Cs2Al2O(PO4)2 (space group P-1)
functional: r²SCAN
bulk modulus: 32 GPa